ordered Hg₀.₅Zn₀.₅O in R3̄m by DFT-HSE06 → calculated bandgap energy 2.2 eV
CsYS₂ in R3̄m by DFT-HSE06 → calculated bandgap energy 3.1 eV
Mo₂PtS₆ in C2/m, at 6 GPa by HSE06+D3(BJ) → calculated bandgap energy 0.0 eV
BaBiSbO₆ in P3̄1c by DFT-HSE06 → calculated bandgap energy 3.4 eV
Sb4S3 in R-3m by DFT-HSE06 → calculated bandgap energy 0.0 eV
La₂MgRuO₆ in R3̄ by DFT-HSE06 → calculated bandgap energy 1.9 eV
HfPdCu in I4mm, (110) surface plane, film thickness 14.3 Å by DFT-r2SCAN → calculated bandgap energy 0.0 eV
BaCu2O4 in Fmmm by HSE06+D3 → calculated bandgap energy 2.7 eV